{"compound": "half-Heusler NbRuSb", "space_group": "F-43m, cubic", "method": "r2SCAN", "average electron effective mass [m_e]": 0.32}
{"compound": "Ac2H2SSe", "space_group": "P-3m1, trigonal", "method": "r2SCAN", "average electron effective mass [m_e]": 0.40}
{"compound": "C20H34N2NiO4P2S4", "space_group": "P-1", "method": "r2SCAN+rVV10", "average electron effective mass [m_e]": 32.00}
{"compound": "As2O3", "space_group": "R3m, rhombohedral", "system": "-3% uniaxial strain along [1-100]", "method": "SCAN+rVV10", "average electron effective mass [m_e]": 1.18}
{"compound": "Li2MgPbS4", "space_group": "I-4", "method": "PBEsol", "average electron effective mass [m_e]": 0.40}
{"compound": "Cl6InKPa", "space_group": "P-31c, trigonal", "method": "r2SCAN+rVV10", "average electron effective mass [m_e]": 24.00}
{"compound": "C16H18Se2", "space_group": "P-1, triclinic", "method": "r2SCAN+rVV10", "average electron effective mass [m_e]": 1.40}
{"compound": "KS2Sc", "space_group": "P-3m1, trigonal", "method": "LDA", "average electron effective mass [m_e]": 0.71}
{"compound": "Cs3ScBi2", "space_group": "Ibam", "method": "r2SCAN+rVV10", "average electron effective mass [m_e]": 0.41}
{"compound": "Ga2ZrI6", "space_group": "R-3", "method": "r2SCAN+rVV10", "average electron effective mass [m_e]": 4.40}
{"compound": "PbMg4S3Se2", "space_group": "C2/m", "method": "PBEsol", "remark": "doubtful", "average electron effective mass [m_e]": 0.43}
{"compound": "Au2Ga2S3Te", "space_group": "C2, monoclinic", "method": "PBEsol", "average electron effective mass [m_e]": 0.16}
{"compound": "Ag5F2S4V", "space_group": "Amm2, orthorhombic", "method": "r2SCAN", "average electron effective mass [m_e]": 0.96}
{"compound": "Cl4Si", "space_group": "I-43m, cubic", "system": "at 1 GPa", "method": "PBEsol+D3(BJ)", "average electron effective mass [m_e]": 3.34}
{"compound": "Cl8Fe2Tc", "space_group": "C2/m, monoclinic", "method": "r2SCAN+U+rVV10", "average electron effective mass [m_e]": 22.00}
{"compound": "F12Mo3Rb2Tl", "space_group": "C2/m, monoclinic", "method": "r2SCAN+U", "average electron effective mass [m_e]": 1.60}
{"compound": "CuNCO", "space_group": "P21/m", "system": "+1.5% biaxial strain in the (001) plane, other dimensions held", "method": "HSE06+D3", "average electron effective mass [m_e]": 2.76}
{"compound": "rhombohedral KNbO3", "space_group": "R3m", "system": "+0.75% shear strain between [11-20] and [1-100]", "method": "LDA", "average electron effective mass [m_e]": 0.43}
{"compound": "Ag4Cl5Cu", "space_group": "R3m, rhombohedral", "method": "r2SCAN+rVV10", "average electron effective mass [m_e]": 0.32}
{"compound": "ordered Ga0.5Al0.5N", "space_group": "Cm, monoclinic", "method": "GLLB-SC", "average electron effective mass [m_e]": 0.26}
{"compound": "Ge4SSe2Te", "space_group": "R3m, rhombohedral", "method": "PBEsol", "remark": "doubtful: it relaxed to a cell whose proportions differ from the given one's by over 8%", "average electron effective mass [m_e]": 0.14}
{"compound": "B2O4Zn", "space_group": "C2/c, monoclinic", "method": "r2SCAN", "average electron effective mass [m_e]": 0.57}
{"compound": "AgHgRhF6", "space_group": "P-31c", "method": "r2SCAN", "average electron effective mass [m_e]": 0.71}
{"compound": "BGd2I5Sc2", "space_group": "C2/m, monoclinic", "method": "r2SCAN+rVV10", "average electron effective mass [m_e]": 2.00}
{"compound": "Br8Sn2Zr", "space_group": "C2/m, monoclinic", "method": "r2SCAN+rVV10", "average electron effective mass [m_e]": 1.10}
{"compound": "Na2TbDyTe4", "space_group": "P2/m", "method": "r2SCAN+rVV10", "average electron effective mass [m_e]": 0.45}
{"compound": "AgF4K3", "space_group": "P63/mmc, hexagonal", "method": "PBEsol", "average electron effective mass [m_e]": 0.52}
{"compound": "NaLiGeF6", "space_group": "P312", "method": "PBEsol", "average electron effective mass [m_e]": 0.72}
{"compound": "Al3BInP5", "space_group": "Cm, monoclinic", "method": "HSE06", "remark": "doubtful", "average electron effective mass [m_e]": 0.42}
{"compound": "delafossite LaCuO2", "space_group": "R-3m", "system": "+1.6% biaxial strain in the (10-10) plane, other dimensions held", "method": "r2SCAN+D4", "remark": "doubtful", "average electron effective mass [m_e]": 0.79}
{"compound": "Rb2MgCl4", "space_group": "I4/mmm", "method": "r2SCAN+rVV10", "average electron effective mass [m_e]": 0.42}
{"compound": "BaSrIn4O8", "space_group": "Pm", "method": "PBEsol", "average electron effective mass [m_e]": 0.31}